{"formula": "monoclinic Sr2V(PO4)3", "sg": "C2/c", "xc": "HSE06", "calculated band gap E_g [eV]": 2.18}
{"formula": "Cs2Cl", "sg": "P4/nmm", "xc": "vdW-DF3-opt2", "net spin moment [μB per atom]": 0.00}
{"formula": "monoclinic Y2FeSi2", "sg": "C2/m", "xc": "r2SCAN", "heat of formation [eV atom⁻¹]": -0.70}
{"formula": "La2Rh4Ge3", "sg": "Cmce", "xc": "r2SCAN", "d_NN(Rh–Ge) [angstrom]": 2.50, "d_NN(La–Rh) [angstrom]": 2.86}